Calculated properties

Q: What does DFT-r2SCAN give for MgLaAgP2 (space group #8)?
A: The unit cell volume (Z = 2) is 221.2 Å³.

Q: What does HSE06+D3 give for AgAuGa2Te4 (space group #82)?
A: The unit cell volume is 462.4 Å³ and the number of formula units Z is 2.

Q: What does DFT-PBEsol give for BaPtSi3 (space group I4mm)?
A: The unit-cell volume is 191.7 Å³, the number of formula units Z is 2 and the volume per atom is 19.17 Å³.

Q: What does DFT-r2SCAN give for In2Ti5N3 (space group #166)?
A: The conventional cell volume (hexagonal axes, Z = 3) is 399.6 Å³.